Within r²SCAN, LaMg5Ni2 in Immm is found to have a maximum ρλ over the transport axes of 17.2 ×10⁻¹⁶ Ω m².
Within r²SCAN, V2PdPt3 in Pmm2 is found to have a maximum ρλ over the transport axes of 26.0 ×10⁻¹⁶ Ω m².
Within r²SCAN, CuLaSi3Sr in Fmmm is found to have a maximum ρλ over the transport axes of 47.1 ×10⁻¹⁶ Ω m².
Within r²SCAN, ScMg2SnC in P4/mmm is found to have a maximum ρλ over the transport axes of 17.9 ×10⁻¹⁶ Ω m².
Within r²SCAN, MoNiP3W in C2/m is found to have a maximum ρλ over the transport axes of 29.7 ×10⁻¹⁶ Ω m².
CaYIn2 in P4/mmm was studied in r²SCAN, where its maximum ρλ over the transport axes equals 20.2 ×10⁻¹⁶ Ω m².
Within r²SCAN, Ga4La5Sc4 in I4/m is found to have a maximum ρλ over the transport axes of 55.8 ×10⁻¹⁶ Ω m² and a spin polarisation of the current of 32 %.
CoPZr in Pnma was studied in r²SCAN, where its maximum ρλ over the transport axes equals 182 ×10⁻¹⁶ Ω m².
Within r²SCAN, Al16Ir3Sc4 in P4/mmm is found to have a maximum ρλ over the transport axes of 54.2 ×10⁻¹⁶ Ω m².
GeY6Zn5 in Cmmm was studied in r²SCAN, where its maximum ρλ over the transport axes equals 30.6 ×10⁻¹⁶ Ω m².
Ti4SnS8 in R-3m was studied in r²SCAN, where its maximum ρλ over the transport axes equals 193 ×10⁻¹⁶ Ω m² and its spin polarisation of the current equals 19 %.
La2SnSe in Cmcm was studied in r2SCAN+rVV10, where its maximum ρλ over the transport axes equals 40.7 ×10⁻¹⁶ Ω m².